Crystal; Symmetry; Theory; Result
ZrTiGe; P-62m, #189; PET-MAD-S 1.6 (machine-learned potential); "unit-cell volume 168.2 Å³; number of formula units Z 3"
YbLuCo4; I-4m2, #119; MACE-MPA-0 (machine-learned potential); unit-cell volume (Z = 2) 178.3 Å³
Pt3GeSi2; Cm; vdW-DF-cx; "unit-cell volume (12 atoms) 198.7 Å³; volume per atom 16.56 Å³"
WPd6Ga; P4/mmm, #123; DFT (r2SCAN); "unit-cell volume 118.6 Å³; number of atoms in the cell 8"
SrCd2As2; P-3m1, #164; r²SCAN+rVV10; "unit-cell volume 127.1 Å³; number of atoms in the cell 5; volume per atom 25.42 Å³"
Cs2TlLaCl6; Fm-3m, #225; PET-MAD-S 1.6 (machine-learned potential); "unit-cell volume 1563 Å³; number of atoms in the cell 40; volume per atom 39.09 Å³"
W2Sn3S3Se7; P3m1, #156; rev-vdW-DF2; "unit-cell volume 344.9 Å³; number of formula units Z 1; volume per atom 22.99 Å³"
BaNi2P8; Imm2, #44; DFT (r2SCAN); "unit-cell volume 433.8 Å³; number of formula units Z 2; volume per atom 19.72 Å³"
stannite-type Cu2CdSnSe4; -; SOGGA; unit-cell volume (16 atoms) 380.4 Å³
SnGe2Se3; P3m1, #156; r²SCAN+rVV10; "unit-cell volume (Z = 1) 145.7 Å³; volume per atom 24.28 Å³"
α-PbO; P4/nmm, #129; DFT (LDA); unit-cell volume (Z = 2) 77.65 Å³
SrNb2Ir2; I4/mmm, #139; DFT-PBEsol; unit-cell volume (10 atoms) 208.1 Å³
Sc2Y2AlN5; R3m; DFT-PBE; unit-cell volume (hexagonal axes, Z = 3) 366.9 Å³
α-MoB2; P6/mmm, #191; DFT-PBEsol; "unit-cell volume (Z = 1) 25.92 Å³; volume per atom 8.639 Å³"
LaZrTaO6; P312, #149; r²SCAN+rVV10; "unit-cell volume 128.5 Å³; number of atoms in the cell 9"
DyVO4; I4_1/amd, #141; HSEsol; "unit-cell volume 309.6 Å³; number of formula units Z 4; volume per atom 12.90 Å³"
Tl2AgCu2Br6; C2/m; r²SCAN+rVV10; unit-cell volume (22 atoms) 631.4 Å³
ThSiSe; I4/mmm, #139; r²SCAN+rVV10; unit-cell volume (12 atoms) 281.3 Å³
β-Ti3Au; Pm-3n; HSE06+D3; "unit-cell volume 124.1 Å³; number of atoms in the cell 8"
Cu2InAlS4; I-4; r²SCANh; "unit-cell volume 316.0 Å³; number of atoms in the cell 16"
K3LuV2O8; P2_1/m, #11; DFT (r2SCAN); "unit-cell volume 443.2 Å³; number of formula units Z 2"
YScTe3; R-3; r²SCAN+rVV10; "unit-cell volume (hexagonal axes) 981.3 Å³; number of formula units Z 6"
Zn2Si2As3P; C2, #5; DFT (r2SCAN); "unit-cell volume 332.5 Å³; number of formula units Z 2"
FeRhAl2; P4/mmm, #123; mBEEF; unit-cell volume (Z = 1) 48.72 Å³